DFT results

r2SCAN predicts that a-Ni$_{70}$Pd$_{30}$ (remark: a learned potential made the glass; some cells are partly ordered) has a Kubo-Greenwood dc resistivity at room temperature of 59.7 uOhm cm.